PaAl3 [P63/mmc] / DFT (r2SCAN) / calculated band gap: 0.00 eV
Mg3Si2O5(OH)4 [P31m], electrons / r²SCAN + SOC / Seebeck coefficient at 600 K (doping 1e+18 per cm³): -498 μV/K / Seebeck coefficient at 600 K (doping 1e+19 per cm³): -302 μV/K / Seebeck coefficient at 600 K (doping 1e+20 per cm³): -128 μV/K